compound & space group & functional & electron density-of-states effective mass [m₀] & conduction band effective density of states N$_c$ at 300 K [cm⁻³] & energy difference between the first and second conduction bands [eV] & effective hole mass [m₀] & DOS effective mass m*$_{DOS}$ (holes) [m₀] & 300 K effective density of valence-band states N$_V$ [cm⁻³] \\
\hline
Cs1 O12 P4 Sm1 & #14 & r2SCAN & 0.57 & 1.1e+19 & 0.32 & 31 & 17 & 1.8e+21 \\